L12 Pt<sub>3</sub>Cr by MS2 -> Cr spin moment 2.71 Bohr magnetons, Pt spin moment 0.02 Bohr magnetons [experiment: ordered moment 2.22 μB (for Cr, 300 K, ordered alloy), ordered moment 0.27 μB (Cu3Au type, for Pt, ordered state)]